compound; space group; method; result
Y2Mo2O7; Fd-3m; DFT (r2SCAN); "volume of the conventional unit cell 1085 Å³; number of formula units Z 8"
SiGe5; I-4m2, tetragonal; DFT (PBEsol); "volume of the conventional unit cell 269.3 Å³; number of formula units Z 2"
wurtzite CdS; P63mc; DFT (LDA); volume of the conventional unit cell (4 atoms) 96.26 Å³
PtSi (platinum monosilicide); F-43m, cubic; DFT (PBE); volume of the conventional unit cell (Z = 4) 160.5 Å³
TiZr2HfSi4; Pmm2, orthorhombic; MACE-MPA-0 (machine-learned potential); "volume of the conventional unit cell 137.5 Å³; number of atoms in the cell 8; volume per atom 17.19 Å³"
Sn2GeS2Se4; C2/m, monoclinic; r²SCAN+D3(BJ)-ATM; "volume of the conventional unit cell (Z = 2) 436.7 Å³; volume per atom 24.26 Å³"
Sr3CoNbN4; P-1, triclinic; DFT (r2SCAN); volume of the conventional unit cell (Z = 2) 355.1 Å³
Cr5NiPt2N2; I4/mmm, tetragonal; DFT (r2SCAN); "volume of the conventional unit cell 238.6 Å³; number of formula units Z 2; volume per atom 11.93 Å³"
frankdicksonite (barium difluoride); -; DFT (r2SCAN); volume of the conventional unit cell (12 atoms) 237.7 Å³
AgZnAlTe3; P1; hybrid DFT (HSE06); "volume of the conventional unit cell 181.6 Å³; number of atoms in the cell 6"
RuZn; P4/nmm, tetragonal; DFT (r2SCAN); "volume of the conventional unit cell (4 atoms) 54.00 Å³; volume per atom 13.50 Å³"
VZn3Ga3; R-3m, rhombohedral; r²SCAN+SOC; volume of the conventional unit cell (hexagonal axes, 21 atoms) 326.3 Å³